Computed values

1. Mg2CdI6 (C2/m): r2SCAN+D3(BJ) lowest zone-center optical phonon frequency (negative if imaginary) 37.39 cm^-1